First-principles data

crystal; space group; case; method; remark; result
SrNi2Si2; Cmcm; -; DFT-r2SCAN; -; "electron occupation of the 3d subshell per nickel atom 8.9; centroid of the occupied Ni 3d PDOS (E_F = 0) -2.43 eV; electron occupation of the 3p subshell per silicon atom 3.2; centroid of the occupied Si 3p PDOS (E_F = 0) -3.31 eV"
amorphous B2O3-SiO2-Al2O3 (27.6 mol% SiO2 and 12.1 mol% Al2O3, balance B2O3); -; -; r2SCAN+rVV10; "a learned potential made the glass; the cells have voids"; "average BEC of Al 2.69 e; average BEC of B 2.26 e; average BEC of O -1.57 e; average BEC of Si 3.23 e"
CuRhSiS4; Imma; -; DFT-r2SCAN; -; "m*_h,∥c 0.84 mₑ; hole eff. mass (a direction) 1.1 mₑ; hole mass along the b-axis 2.3 mₑ"
tetragonal Ta2B(101)/trigonal BaMg2Sb2(10-11) stack; -; -; r2SCAN+rVV10; -; "minimum distance across the interface d_min 2.32 Å; interface dipole 0.78 eV"
Pd2CoNiSb8; P-1; -; r2SCAN+rVV10; -; density of states within about 0.4 eV of the Fermi energy 0.415 states/eV per atom
YScIr; C2/m; -; DFT-r2SCAN; -; "free-carrier plasma energy without interband screening 2.49 eV; lowest of the three principal unscreened plasma energies 2.27 eV; lowest-energy plasmon 11.92 eV; −ε′/ε″ (633 nm) 0.32; solar absorptance α_s (opaque) 48 %; visible light transmittance of a 10 nm film 39 %"
Ti7MnFe16Si8; I4mm; -; DFT-r2SCAN; -; "ρ 6.98 g/cc; decomposition energy ΔE_d (compound minus competing phases) 70 meV atom⁻¹; cohesive energy of the solid 5.05 eV atom⁻¹; electronic DOS g(E_F) 0.21 per eV per atom"
Li6PO5F; F-43m; -; DSH; -; calculated min. direct gap 10.14 eV
MgPSe2S; C2/m; -; r2SCAN+rVV10; -; "bulk interlayer spacing 6.71 Å; minimum interlayer atom–atom distance 3.82 Å"
scheelite hafnium germanate; -; F replacing O (F_O); r2SCAN with HSE06 band edges; -; "transition level (+1/-1) above E_v 4.62 eV; transition level (+1/-1) below E_c 1.59 eV"
In5AlPSb5; P1; -; MS-B86bl; -; calculated highest occupied to lowest unoccupied eigenvalue gap 0.018 eV
C15H9ClO; P21; -; r2SCAN+rVV10; -; electron band mass 6.10 mₑ
film of ZrW2 on GaN(000-1); -; -; r2SCAN with HSE06 band edges; this method failed its lab check; "Schottky barrier to the conduction band 1.15 eV; Schottky barrier to the valence band 2.00 eV"
half-Heusler HoNiSb; -; -; DFT-r2SCAN; -; "maximum Pockels coefficient r_max 2.52 pm/V; (n³r)_max 172 pm/V; largest electro-optic n³r normalised to the permittivity along the field 8.75 pm/V; refraction index 4.085"
C18H20N2; P21/c; -; r2SCAN+rVV10; -; "electron density-of-states effective mass 5.6 mₑ; conduction-band effective DOS at 300 K 3.3e+20 cm^-3; CB1–CB2 separation 0.00 eV; effective mass of a hole (m*_h) 4.7 mₑ; hole DOS effective mass 6.0 mₑ; valence band effective density of states N_v at 300 K 3.7e+20 cm^-3"
Sn(100) on a BeAl2O4(100) substrate; -; -; r2SCAN+rVV10; this method failed a lab check: a work of adhesion's change between two substrates; "work of separation W_sep 0.870 J/m^2; effective work of adhesion min(W_sep, 2γ_metal) 0.870 J/m^2; Young–Dupré contact angle 62.3 °"